With r²SCAN, we obtain for Ca3AgHf3F20 (P63/m) a hole mass (along c) of 0.21 m_e.